Compound & Symmetry & Method & Result \\
\hline
PuCdSb2 & P4/nmm & r2SCAN+rVV10 & cadmium electric field gradient (Vzz) -3.25 ×10²¹ V/m²; electric field gradient asymmetry η at the cadmium nucleus 0.00 \\
BaAg2GaS4 & I222 & r2SCAN meta-GGA & silver electric field gradient (Vzz) 8.58 ×10²¹ V/m²; electric field gradient asymmetry η at the silver nucleus 0.99; barium electric field gradient (Vzz) -3.17 ×10²¹ V/m²; electric field gradient asymmetry η at the barium nucleus 0.14; abs(CQ) for Ba 18.1 MHz; highest ν_NQR(Ba) 9.08 MHz \\
Sc2ZrNiAg2Al3 & Amm2 & r2SCAN meta-GGA & silver electric field gradient (Vzz) -3.80 ×10²¹ V/m²; electric field gradient asymmetry η at the silver nucleus 0.07 \\
GeSeBr2 & Pnna & r2SCAN+rVV10 & germanium electric field gradient (Vzz) -4.15 ×10²¹ V/m²; electric field gradient asymmetry η at the germanium nucleus 0.70; abs(CQ) for Ge 19.7 MHz; highest ν_NQR(Ge) 3.14 MHz; selenium electric field gradient (Vzz) -48.5 ×10²¹ V/m²; electric field gradient asymmetry η at the selenium nucleus 0.33 \\
K2PdH6 & Fm-3m & r2SCAN meta-GGA & potassium electric field gradient (Vzz) 0.00 ×10²¹ V/m²; palladium electric field gradient (Vzz) 0.00 ×10²¹ V/m²; hydrogen electric field gradient (Vzz) 1.07 ×10²¹ V/m²; electric field gradient asymmetry η at the hydrogen nucleus 0.00; abs(CQ) for H 0.074 MHz; highest ν_NQR(H) 0.056 MHz \\
MgRh3Sn2 & Cmmm & r2SCAN meta-GGA & magnesium electric field gradient (Vzz) -0.98 ×10²¹ V/m²; electric field gradient asymmetry η at the magnesium nucleus 0.41; abs(CQ) for Mg 4.74 MHz; highest ν_NQR(Mg) 1.38 MHz; tin electric field gradient (Vzz) -2.33 ×10²¹ V/m²; electric field gradient asymmetry η at the tin nucleus 0.05 \\
NaAgCd2Cl6 & C2/c & r2SCAN+rVV10 & sodium electric field gradient (Vzz) -0.23 ×10²¹ V/m²; electric field gradient asymmetry η at the sodium nucleus 0.70; abs(CQ) for Na 0.590 MHz; highest ν_NQR(Na) 0.318 MHz; silver electric field gradient (Vzz) 2.38 ×10²¹ V/m²; electric field gradient asymmetry η at the silver nucleus 0.74 \\
YAuS2 & R-3m & r2SCAN+rVV10 & yttrium electric field gradient (Vzz) 2.40 ×10²¹ V/m²; electric field gradient asymmetry η at the yttrium nucleus 0.00; sulfur electric field gradient (Vzz) 7.26 ×10²¹ V/m²; electric field gradient asymmetry η at the sulfur nucleus 0.00; abs(CQ) for S 12.2 MHz; highest ν_NQR(S) 6.09 MHz \\
Fr3WH7 & Fmm2 & r2SCAN meta-GGA & tungsten electric field gradient (Vzz) 19.1 ×10²¹ V/m²; electric field gradient asymmetry η at the tungsten nucleus 0.10 \\
Mg2IrGe2 & P4/mbm & r2SCAN meta-GGA & magnesium electric field gradient (Vzz) -0.27 ×10²¹ V/m²; abs(CQ) for Mg 1.32 MHz; highest ν_NQR(Mg) 0.392 MHz; germanium electric field gradient (Vzz) -8.94 ×10²¹ V/m²; electric field gradient asymmetry η at the germanium nucleus 0.70 \\
Cr2Al & I4/mmm & r2SCAN meta-GGA & chromium electric field gradient (Vzz) -0.72 ×10²¹ V/m²; electric field gradient asymmetry η at the chromium nucleus 0.00; abs(CQ) for Cr 2.63 MHz; highest ν_NQR(Cr) 1.31 MHz; aluminum electric field gradient (Vzz) -0.44 ×10²¹ V/m²; electric field gradient asymmetry η at the aluminum nucleus 0.00 \\
ZrRhAu & P6_3/mmc & r2SCAN meta-GGA & zirconium electric field gradient (Vzz) 7.13 ×10²¹ V/m²; electric field gradient asymmetry η at the zirconium nucleus 0.00; abs(CQ) for Zr 30.3 MHz; highest ν_NQR(Zr) 9.10 MHz; rhodium electric field gradient (Vzz) 11.3 ×10²¹ V/m²; electric field gradient asymmetry η at the rhodium nucleus 0.00 \\